Computed values

Within r²SCAN+rVV10, tetragonal NiRuAl3 [I4mm] is found to have a unit cell volume (Z = 2) of 129.7 Å³.
Within r²SCAN, orthorhombic Pd8Cu2Se [Immm] is found to have a cell volume V of 330.2 Å³ and a number of formula units Z of 2.